Calculated properties

monoclinic lithium nickel iron oxide LiNiFeO3 in C2/m by r2SCAN+U → magnetic moment 0.00 μB per formula unit
orthorhombic scandium thorium oxide Sc2ThO4 in Cmcm by DFT-r2SCAN → total magnetic moment per formula unit 0.00 μB
trigonal palladium boride PdB3 in P-3m1 by DFT-r2SCAN → net magnetic moment per f.u. 0.00 μB
orthorhombic calcium iron tantalum oxide CaFe2Ta2O9 in Cmc21 by PBE+U → magnetic moment 0.00 μB per formula unit
Pd6ThO8 in Fm-3m by DFT-r2SCAN → total spin moment 0.00 μB/formula unit
rhombohedral B2NaO6Sb in R-3c by DFT-r2SCAN → total spin moment 0.00 μB per formula unit
tetragonal Sc-Ag compound ScAg4 in I4/m by DFT-r2SCAN → total magnetic moment 0.00 μB per formula unit
cubic magnesium peroxide by PBE0 → magnetic moment 0.00 μB per formula unit